Simulation summary

Calculations on the (101) surface of schiavinatoite (BNbO₄) with the study of adsorption in HSE06 (starting from r2SCAN's structures) yield a HSE06 adsorption energy of OH of 2.35 eV.
Calculations on the (210) surface of SrZn₁₁ (I4₁/amd) with the study of adsorption in HSE06 (starting from r2SCAN's structures) yield a HSE06 adsorption energy of OH of -0.91 eV, a HSE06 ΔE_ads(Cl) of -1.75 eV and a HSE06-calculated ΔE_Cl* − ΔE_OH* of -0.842 eV.